Calculated properties

Crystal & Symmetry & System & Method & Result \\
\hline
ordered Rb0.5K0.5ScBr4 & R-3, No. 148 & - & r2SCAN+rVV10 & normalized first moment of the occupied Br 4p projected density of states about the VBM -1.03 eV \\
YCo3O6 & C2/m, No. 12 & 600 K & r2SCAN+U & phonon thermal conductivity 15 W/mK; phonon thermal conductivity of the isotopically pure crystal 15 W/mK; phonon thermal conductivity for a grain size of 100 nm 11 W/mK; lattice thermal diffusivity (D_lat) 4.2 mm²/s; ρc_v 3.47 MJ/(m³ K); heat-capacity-weighted anharmonic phonon linewidth as a percentage of frequency 1.2 \\
half-Heusler HfPdSn & - & p-type transport & HSE06 + SOC & (PF/τ)_max (300 K) 15 ×10¹⁰ W/(m K² s); (PF/τ)_max (600 K) 38 ×10¹⁰ W/(m K² s); (PF/τ)_max (900 K) 64 ×10¹⁰ W/(m K² s) \\
Cs2Mg(H2P2O7)2·2H2O & P-1 & - & DFT (r2SCAN) & electronic part of the relative permittivity (ε_el) 2.31; ε_ion 3.15; refractive index n 1.52; birefringence magnitude 0.037; optical reflectivity at photon energies below E_g 0.043; electronic contribution to the polarizability 28.3 Å³ per formula unit \\